Calculated properties

* Sr2CuIn3 (Cm): r²SCAN volume of the unit cell (Z = 2) 328.7 Å³
* silicon carbide (SiC) (P63mc): MACE-MPA-0 (machine-learned potential) volume of the unit cell 338.2 Å³, number of formula units Z 16
* Ag2PdSn (P4/mmm): PET-OMAD-S (machine-learned potential) volume of the unit cell 68.74 Å³, number of formula units Z 1
* Ba4AcIn2SnO10 (P4/mmm): r²SCAN volume of the unit cell 306.5 Å³, number of atoms in the cell 18
* Ba4TiAs4 (P-43n): r²SCAN+rVV10 volume of the unit cell 2436 Å³, number of formula units Z 8
* LiAuI4 (P21/c): r²SCAN+rVV10 volume of the unit cell (12 atoms) 398.5 Å³
* V2O3(SeO4)2 (C2/c): r²SCAN+rVV10 volume of the unit cell 753.6 Å³, number of formula units Z 4
* Ta4GaTe4Se4 (F-43m): GGA-PBEsol volume of the unit cell (Z = 4) 1273 Å³, volume per atom 24.48 Å³
* RhCo3 (Pm-3m): GGA-PBE volume of the unit cell 47.55 Å³, number of formula units Z 1, volume per atom 11.89 Å³
* LaRhPdP2 (P4/nmm): PET-OMAD-S (machine-learned potential) volume of the unit cell 170.4 Å³, number of formula units Z 2
* ScOI (C2/m): r²SCAN+rVV10 volume of the unit cell 534.7 Å³, number of formula units Z 8
* InGaPSb (Cm): rVV10 volume of the unit cell 457.4 Å³, number of formula units Z 4
* La2AgAu (Fm-3m): GGA-PBE volume of the unit cell (Z = 4) 440.6 Å³, volume per atom 27.54 Å³
* Sr2O5I (C2): GGA-PBEsol volume of the unit cell (16 atoms) 289.2 Å³, volume per atom 18.07 Å³
* InBiSb2O8 (I-4): GAM volume of the unit cell (Z = 2) 321.5 Å³
* Cd2BeSSe2 (I-4m2): SevenNet-l3i5 (machine-learned potential) volume of the unit cell 290.4 Å³, number of formula units Z 2
* NiAgCu2In2 (P3m1): WC volume of the unit cell 91.69 Å³, number of formula units Z 1
* HfTi2SSe5 (P3m1): rev-vdW-DF2 volume of the unit cell (Z = 1) 198.7 Å³
* Ba2NF (R-3m): PET-OMAD-S (machine-learned potential) volume of the unit cell (hexagonal axes) 270.3 Å³, number of formula units Z 3
* WRu (Pmma): HSE06 volume of the unit cell (Z = 2) 58.25 Å³
* C26H16O2 (P21/c): r²SCAN+D3(BJ) volume of the unit cell (Z = 2) 843.0 Å³, volume per atom 9.580 Å³
* TiZr2Cu (P4mm): vdW-DF3-opt2 volume of the unit cell (4 atoms) 72.99 Å³
* PtNiSi4 (R-3m): GGA-PBEsol volume of the unit cell (hexagonal axes) 262.3 Å³, number of atoms in the cell 18
* YScAl2O6 (I-42m): MACE-MPA-0 (machine-learned potential) volume of the unit cell 199.0 Å³, number of atoms in the cell 20
* MnFe (R-3m): MEAM (force field) volume of the unit cell (hexagonal axes, 6 atoms) 72.56 Å³
* Mn4Co7Si4 (P-43m): r²SCAN volume of the unit cell (15 atoms) 170.4 Å³, volume per atom 11.36 Å³
* Pb2HfNbO6 (P4/mmm): GGA-PBEsol volume of the unit cell 135.9 Å³, number of formula units Z 1
* BaCoRhGe2 (I-4m2): SevenNet-l3i5 (machine-learned potential) volume of the unit cell (Z = 2) 211.0 Å³
* TaNi3 (Pmmn): HISS volume of the unit cell (Z = 2) 94.32 Å³
* Pd3AuGa4 (R3): r²SCAN volume of the unit cell (hexagonal axes, 24 atoms) 365.3 Å³, volume per atom 15.22 Å³
* WC-type ruthenium monoboride: SOGGA volume of the unit cell (Z = 1) 19.68 Å³
* NbW3CN3 (P3m1): HSE06 volume of the unit cell 82.29 Å³, number of atoms in the cell 8